First-principles data

The (110) surface of CaY2Cu [P4/mmm] (12.4 Å film) was studied in hybrid DFT (HSE06) (remark: doubtful: it includes the strain energy of another functional's geometry), where its specific surface energy equals 0.8 J/m².
Within r2SCAN+rVV10, LaYAg2Sb4 [P4mm, #99] is found to have a resistivity–mean free path product along the worst axis of 130 ×10⁻¹⁶ Ω m².
Within DFT (r2SCAN), AgZn2 [P-3m1, #164] is found to have a lowest optical phonon frequency at Γ (imaginary shown as negative) of 73.29 1/cm.
Sc4Pd3Ga [R-3m, #166] was studied in DFT (r2SCAN), where its average partial charge on scandium by Bader partitioning equals 1.57 e, its average partial charge on palladium by Bader partitioning equals -1.67 e and its average partial charge on gallium by Bader partitioning equals -1.25 e.
Rb2LiBi [Cmcm] (-2% biaxial strain in the (001) plane) was studied in vdW-DF-C09, where its V/N equals 39 Å^3/atom.
Within DFT (r2SCAN), La3Se4 [I-43d] is found to have a temperature coefficient of resistance (TCR) at 300 K of 0.34 % per K, a 77 K resistivity of 75 μΩ·cm, an electrical resistivity ρ at 300 K of a 8 nm wire oriented along the most favourable of the three axes of 380 μΩ·cm, a current-weighted electron mean free path at 300 K of 0.91 nm, a Drude scattering time τ at 300 K of 3.4 fs and an electronic part of the thermal conductivity at 300 K derived from the electrical resistivity via the W–F law of 2.1 W/m·K.
Within DFT (r2SCAN), Hf2ZrMn [P4/mmm, #123] is found to have a Hf 5d partial density of states at the Fermi level per eV per Hf atom of 0.90, a Zr 4d partial density of states at the Fermi level per eV per Zr atom of 0.81 and a Mn 3d partial density of states at the Fermi level per eV per Mn atom of 0.57.
SrP [P-62m, #189] was studied in HSE06 + SOC, where its undoped thermopower at 600 K with ∇T along a equals 187 μV K⁻¹, its undoped thermopower at 900 K with ∇T along a equals 200 μV K⁻¹, its undoped c-axis Seebeck coefficient at 600 K equals -589 μV K⁻¹ and its undoped c-axis Seebeck coefficient at 900 K equals -428 μV K⁻¹.